Calculated properties

monoclinic I2N2Pb in C2/m
functional: r²SCAN+rVV10 shifted to the HSE06 gap
refractive index in the long-wavelength limit: 2.16
ε_inf: 4.65
refractive index at 589 nm: 2.30
Δn (long-wavelength limit): 0.103
birefringence at a wavelength of 589 nm: 0.129
Abbe coefficient: 11

K2AgCuCl4 in Imma
functional: r²SCAN+rVV10 shifted to the HSE06 gap
refractive index in the long-wavelength limit: 1.71
ε_inf: 2.92
refractive index at 589 nm: 1.73
Δn (long-wavelength limit): 0.079
birefringence at a wavelength of 589 nm: 0.082
Abbe coefficient: 40

Li3PaO4 in I4/mmm
functional: r²SCAN shifted to the HSE06 gap+SOC
refractive index in the long-wavelength limit: 1.89
ε_inf: 3.57
refractive index at 589 nm: 1.92
Δn (long-wavelength limit): 0.078
birefringence at a wavelength of 589 nm: 0.080
Abbe coefficient: 46

rhombohedral F6MnZn2 in R3
functional: r²SCAN+U shifted to the HSE06 gap
refractive index in the long-wavelength limit: 1.49
ε_inf: 2.21
refractive index at 589 nm: 1.50
Δn (long-wavelength limit): 0.008
birefringence at a wavelength of 589 nm: 0.008
Abbe coefficient: 70